Computed values

cubic HfRuRhIn (space group P-43m) by GAM -> volume of the conventional unit cell 271.8 Å³, number of atoms in the cell 16
ScZn2Ge3 (space group P3m1) by r²SCAN -> unit-cell volume (78 atoms) 1502 Å³